r²SCAN predicts that CrFeAs4 [P2/m] has a resistivity times mean free path along worst axis of 114 ×10⁻¹⁶ Ω m².
r²SCAN gives La3Au2Al4 [C2/m] a resistivity times mean free path along worst axis of 39.5 ×10⁻¹⁶ Ω m².
r²SCAN predicts that Y6IrSi2 [P-62m] has a resistivity times mean free path along worst axis of 47.0 ×10⁻¹⁶ Ω m² and a spin polarisation of current of 35 %.
r²SCAN predicts that Pd5Au4In [P4/mmm] has a resistivity times mean free path along worst axis of 20.1 ×10⁻¹⁶ Ω m².
r²SCAN predicts that Zn2InGa2 [P4/mbm] has a resistivity times mean free path along worst axis of 7.48 ×10⁻¹⁶ Ω m².
r²SCAN predicts that SrSc2Ni9 [R-3m] has a resistivity times mean free path along worst axis of 20.3 ×10⁻¹⁶ Ω m² and a spin polarisation of current of 4 %.
r²SCAN predicts that ZrNb2C2 [Immm] has a resistivity times mean free path along worst axis of 37.7 ×10⁻¹⁶ Ω m².
r²SCAN gives Y3Rh7P2 [Cmmm] a resistivity times mean free path along worst axis of 26.5 ×10⁻¹⁶ Ω m².
r²SCAN predicts that SrPdPt2Ge2 [P-3m1] has a resistivity times mean free path along worst axis of 70.0 ×10⁻¹⁶ Ω m².
r²SCAN predicts that Ag3Te2 [Ibam] has a resistivity times mean free path along worst axis of 58.3 ×10⁻¹⁶ Ω m².
r²SCAN predicts that La4RuIr [Cmmm] has a resistivity times mean free path along worst axis of 31.8 ×10⁻¹⁶ Ω m².
r²SCAN gives Ta5W [Cmmm] a resistivity times mean free path along worst axis of 8.36 ×10⁻¹⁶ Ω m².
r²SCAN predicts that Rh3Pt4Cu2 [C2/m] has a resistivity times mean free path along worst axis of 16.0 ×10⁻¹⁶ Ω m².
r²SCAN+U predicts that HgPu2F7 [P-1] has a resistivity times mean free path along worst axis of 839 ×10⁻¹⁶ Ω m² and a spin polarisation of current of 100 %.
r²SCAN gives Eu2Zn2As3 [C2/m] a resistivity times mean free path along worst axis of 293 ×10⁻¹⁶ Ω m² and a spin polarisation of current of 24 %.
r²SCAN gives LaAu2Al2 [P4/nmm] a resistivity times mean free path along worst axis of 21.5 ×10⁻¹⁶ Ω m².
r²SCAN predicts that Ti4BC2 [Cmcm] has a resistivity times mean free path along worst axis of 27.0 ×10⁻¹⁶ Ω m².
r²SCAN predicts that Sc5CoPt2In2 [P4/mbm] has a resistivity times mean free path along worst axis of 27.0 ×10⁻¹⁶ Ω m².
r²SCAN predicts that Fe4Ni4Rh5 [I4/m] has a resistivity times mean free path along worst axis of 18.7 ×10⁻¹⁶ Ω m² and a spin polarisation of current of 54 %.
r²SCAN gives MgZr3PdPt2In2 [Amm2] a resistivity times mean free path along worst axis of 90.5 ×10⁻¹⁶ Ω m².
r²SCAN gives Hf2TiCu2Zn5 [P4/mbm] a resistivity times mean free path along worst axis of 36.6 ×10⁻¹⁶ Ω m² and a spin polarisation of current of -8 %.
r²SCAN predicts that Nb8Ni2PdSb4 [I-42m] has a resistivity times mean free path along worst axis of 34.8 ×10⁻¹⁶ Ω m².
r²SCAN predicts that PdAu2Zn6 [Immm] has a resistivity times mean free path along worst axis of 13.5 ×10⁻¹⁶ Ω m².
r²SCAN gives Rh2IrZn8 [Immm] a resistivity times mean free path along worst axis of 33.2 ×10⁻¹⁶ Ω m².
r²SCAN gives MnPd3Al [Cmcm] a resistivity times mean free path along worst axis of 23.0 ×10⁻¹⁶ Ω m².
r²SCAN predicts that Ti2V4Al3 [C2/m] has a resistivity times mean free path along worst axis of 62.3 ×10⁻¹⁶ Ω m².
r²SCAN+rVV10 gives CaSb2P [P4mm] a resistivity times mean free path along worst axis of 150 ×10⁻¹⁶ Ω m².
r²SCAN predicts that Lu6RuO12 [R-3] has a resistivity times mean free path along worst axis of 53.8 ×10⁻¹⁶ Ω m² and a spin polarisation of current of 100 %.
r²SCAN gives Hf6CoSi2 [P-62m] a resistivity times mean free path along worst axis of 27.3 ×10⁻¹⁶ Ω m².
r²SCAN predicts that Ca2Pd3As2 [C2/m] has a resistivity times mean free path along worst axis of 41.5 ×10⁻¹⁶ Ω m².
r²SCAN gives Gd2ThMg [P4/mmm] a resistivity times mean free path along worst axis of 33.8 ×10⁻¹⁶ Ω m².
r²SCAN predicts that PtSbS [Pca21] has a resistivity times mean free path along worst axis of 66.5 ×10⁻¹⁶ Ω m².